First-principles data

| crystal | space group | system | theory | remark | result |
|---|---|---|---|---|---|
| Mn6Co5Ni | Immm | - | r2SCAN | - | ρλ product along the least favorable axis 12.9 ×10⁻¹⁶ Ω m²; transport spin polarisation 72 % |
| CaAg2CoF6 | P21/c | - | r2SCAN+U | - | Vzz at the Ag nucleus -3.21 ×10²¹ V/m²; (Vxx − Vyy)/Vzz at the Ag site 0.71; Vzz at the Ca nucleus 0.81 ×10²¹ V/m²; (Vxx − Vyy)/Vzz at the Ca site 0.07; magnitude of the Ca quadrupole coupling constant 0.799 MHz; highest Ca NQR frequency 0.171 MHz |
| NaCl-type ThN | - | - | CHGNet 0.3.0 (machine-learned potential) | - | GH 56.16 GPa; Hill Young's modulus EH 154.4 GPa; second-order elastic constant C11 285.7 GPa; second-order elastic constant C12 164.7 GPa; second-order elastic constant C44 53.45 GPa; νH 0.374 |
| MoSiC₂ | P4̄m2 | - | LDA | - | mean density of states in a window of roughly ±0.2 eV centred on EF 0.675 states/eV per atom; average electron speed at the Fermi level 3.911 10⁵ m/s |
| zircon LuVO₄ | - | - | r2SCAN | - | binding energy Eb of the Frohlich hole polaron 328 meV; electron polaron binding energy (Fröhlich model) 166 meV |
| YScO₃ | Ibca | F atom occupying an O lattice site, crystallographic site 16f, atomic coordinates (0.11, 0.15, 0.87) | HSE06 | - | charge-state transition level (1+/0) referenced to the VBM 4.85 eV; donor ionization energy (1+/0) 0.79 eV; acceptor ionization energy (0/1-) 5.22 eV; charge-state transition level (0/1-) under the CBM 0.41 eV |
| K₄Nb₂S₁₁ | Pca2₁ | - | optB88-vdW | - | calculated minimum direct band gap 1.37 eV |
| CaLaC₄ | P4/mmm | - | r2SCAN, for the best-conducting or the mean polarisation | - | ħω at interband Im ε = 1 (best-conducting or mean polarization) 1.03 eV; lowest plasmon energy (best-conducting or mean polarization) 2.17 eV |
| Ga₇PSb₆ | I4̄m2 | - | r2SCAN | - | formation enthalpy -0.2 eV per atom |
| NbRh₂Pd₂ | Cmcm | - | r2SCAN | - | average interband ε₂ between 800 and 2500 nm 61 |
| Mg₂In₂SeS₄ | P3̄m1 | - | r2SCAN with spin–orbit coupling | - | spin-orbit-induced spin splitting in the valence band 0.00 meV; spin-splitting parameter α of the valence band 0.00 eV Å; conduction-band spin splitting 0.00 meV; spin-splitting strength α in the conduction band 0.00 eV Å |
| LaRu₂Ge₂B | P4/mmm | - | r2SCAN | - | bare Drude plasma energy 4.05 eV; smallest principal value of unscreened ħω_p 3.57 eV; lowest plasmon energy 15.56 eV; fraction of incident sunlight absorbed by an opaque specimen 50 %; visible light transmittance of a 10 nm film 35 %; hyperbolic bandwidth 0.00 eV |
| MgLuNi₂P₂ | P3̄m1 | - | SevenNet-l3i5 (machine-learned potential) | without LO-TO splitting | ω_max(Γ) 370 cm^-1 |
| LaNi2Al | P63/mmc | - | r2SCAN | - | occupation n_5d per La atom 2.2; occupied La 5d band centre relative to EF -2.42 eV; occupation n_4f per La atom 0.2; occupied La 4f band centre relative to EF -1.76 eV; occupation n_3d per Ni atom 8.9; occupied Ni 3d band centre relative to EF -1.93 eV |
| NbFeRuGa | F4̄3m | - | r2SCAN | - | one-dimensional r.m.s. amplitude of vibration of niobium atoms at 298 K 0.053 Å; one-dimensional r.m.s. amplitude of vibration of iron atoms at 298 K 0.060 Å; one-dimensional r.m.s. amplitude of vibration of ruthenium atoms at 298 K 0.053 Å; one-dimensional r.m.s. amplitude of vibration of gallium atoms at 298 K 0.063 Å |
| HgZnS2 | Pmc21 | - | HSE06 | - | calculated minimum direct band gap 1.60 eV; calculated E_gap with SO coupling 1.60 eV; calculated Eg^dir (with SOC) 1.60 eV |
| Na₃Bi₂MnSe₆ | P1̄ | - | r2SCAN+rVV10 | - | unsigned on-site spin magnetic moment (Mn, w/ SOC) 3.93 Bohr magnetons; net μ_spin (SOC) 4.00 μB per formula unit |
| LiSnSbSe₃ | P2₁/c | (001) face | r2SCAN+rVV10 | - | surface ionization potential (IP) 4.8 eV |
| Ta₅Nb₃C₈ | P4/mmm | neutral Nb vacancy (site 1 of 2), relative to the pure elements, supercell of 32 atoms | PET-OMat-S (machine-learned potential) | - | formation enthalpy 3.6 eV |
| Rh₂NbSn | I4/mmm | - | r2SCAN | - | net magnetization 0.10 T; spin polarisation P(EF) -21 % |
| LuAlBr₆ | C2 | - | PET-OMat-S+D3(BJ) (machine-learned potential) | - | bulk modulus B0 16 GPa |
| monolayer PdSe2 on 1T-TaS2 | - | - | r2SCAN+rVV10 | - | ideal work of separation (unrelaxed) 0.308 J m-2; interlayer distance 2.995 Å; contact work function 5.193 eV |
| RaGa2 | P6/mmm | - | r2SCAN | - | D(EF) with spin-orbit interaction 0.54 per eV per atom |
| C12H12Na2O14Rb2 | P-1 | - | r2SCAN and r2SCAN+rVV10 | has imaginary modes | optical dielectric constant 2.35; refractive index n 1.53; n_max − n_min 0.068; reflectivity below the band gap 0.044; electronic polarizability volume 33.1 Å³ per formula unit; max. polar LO freq. 3540 cm^-1 |